crystal	space group	case	theory	remark	formation energy with Fermi level at valence band top (charge +2) [eV]
Sr3WO6	R-3	interstitial Sr, in the growth that favours it most	r2SCAN with HSE06 band edges	further charges may be stable	-3.97